Computed values

1. orthorhombic scandium(III) selenide in Immm, #71: r2SCAN energy spacing of the two uppermost valence bands 0.09 eV
2. tetragonal Mn₅Ge₃O₁₂ in I4₁/a, #88: r²SCAN+U site magnetic moment (max.) 4.42 Bohr magnetons, saturation magnetization 0.00 T, FM stabilisation energy against the most favourable competing order -1 meV per magnetic atom
3. monoclinic Ba₃Ge₄Si₂ in C2/m, #12: r2SCAN plasma energy 2.53 eV, Fermi-surface rms average of vF 4.30 ×10⁵ m/s, λ × ρ0 34.8 ×10⁻¹⁶ Ω m², ħω_p,min 1.92 eV, highest plasma frequency ωp in any direction 3.40 eV, figure of merit ρλ along the optimal transport axis 20.6 ×10⁻¹⁶ Ω m²
4. BaTiTeO6 in P312: r2SCAN wavenumber of the most intense Raman band 693 cm⁻¹, percentage contribution of the strongest mode to the total integrated Raman intensity 45, Raman efficiency (strongest line) 340 ×10⁻⁹ per cm per sr, total Raman scattering efficiency 750 ×10⁻⁹ per cm per sr, orientationally averaged clamped-ion permittivity 3.70
5. trigonal BaMn(PO₄)₂ in P-3, #147: r²SCAN+U pressure derivative of the band gap 34.2 meV/GPa, calculated slope of Eg versus the natural logarithm of volume -2.17 eV, calculated volume deformation potential of the minimum direct band gap -1.96 eV, slope of ln(magnetic moment) vs. ln(volume) 0.16, bulk modulus (K) 63.4 GPa
6. monoclinic Pb₃BiNiNb₃O₁₃ in Pc, #7, temperature: 300: Boltzmann equation in r²SCAN (remark: without scattering by spins) κl,avg (300 K, phonon BTE, r2SCAN) 1.19 W/m-K, smallest eigenvalue of the κL tensor at 300 K (r2SCAN-BTE) 1.04 W/m-K, ratio of maximum to minimum directional lattice thermal conductivity at 300 K from the Boltzmann transport equation with the r2SCAN functional 1.33
7. monoclinic BaAg₂GeSe₂S₂ in C2, #5: r²SCAN+rVV10 C44 19.2 GPa, C55 16.1 GPa, C66 13.1 GPa, C15 -13.0 GPa, C25 -4.0 GPa, C35 -10.8 GPa
8. tetragonal CuSbAs₂ in I-42d, #122, (001)-plane biaxial strain: -1.5%: r2SCAN lattice strain Δd/d0 of the (001) planes 1.625 %
9. hexagonal K₅Cd₃F₁₂ in P-62m, #189: HSE06 calculated spin-resolved band gap (one channel) 6.80 eV
10. monoclinic PbFeBr₅ in C2/c, #15: r²SCAN+U+rVV10 average Bader volume of Pb 25.6 Å^3, average Bader volume of Fe 12.6 Å^3, average Bader volume of Br 41.4 Å^3
11. 3C-silicon carbide, Al(Si)–P(Si): HSE06 (remark: shallow levels aren't counted) stable charge state for all Fermi levels in the gap 0 e
12. LiF in Fm-3m: rev-vdW-DF2 long-wavelength transverse optical (TO) phonon frequency 297 cm⁻¹; vs observed: zone-centre TO phonon = 306 cm⁻¹ (295 K, main oscillator of two-oscillator fit, infrared reflectivity oscillator fit)